Computed values

Ni₇Ba₂F₁₈ (P-1, #2) by r2SCAN+U -> bulk modulus 84 GPa
Zn₃GeN (Pm-3m, #221) by DFT (r2SCAN) -> density of states within about 0.2 eV of the Fermi level 0.422 states/eV per atom
cubic HfPdSn(100) grown on cubic MgSe(100) by r2SCAN+rVV10 -> work of separation 1.03 J/m², shortest distance across 2.61 Å, interface dipole 0.39 eV
MnSrC (P4/nmm, #129) by r2SCAN+rVV10 (remark: metallic, and in good metals electrons carry most of the heat) -> bulk over shear modulus 1.96, longitudinal sound speed 4.97 km/s, transverse sound speed 2.74 km/s, mean sound speed 3.05 km/s, Debye temperature 345 K, minimum lattice thermal conductivity 0.84 W/(m K)
SnCs₃PSe₇ (P-1, #2) by r2SCAN+rVV10 -> distance to the next valence band 0.01 eV
orthorhombic InGaN₂(010) [wurtzite (10-10)] grown on monoclinic GdTaO₄(001) by r2SCAN+rVV10 -> work of separation 1.50 J/m², shortest distance across 2.14 Å, interface dipole -0.14 eV
Al₅Cu₅Ca₂ (Pmmm, #47), (010) face, outermost layer half a layer of Al, subsurface CaCu₂Al and, on the other side, outermost layer half a layer of Al, subsurface CaCu₃ by DFT (r2SCAN) -> mean surface energy 1.38 J/m², mean tensile surface stress averaged over directions 0.5 N/m
hafnium triselenide (P2₁/m, #11), missing selenium atom, site 2e, (x, y, z) = (0.61, 0.25, 0.83), μ limit with the lowest defect E_form by r2SCAN+rVV10 with HSE06 band edges -> formation energy with Fermi level at valence band top (charge 0) 0.63 eV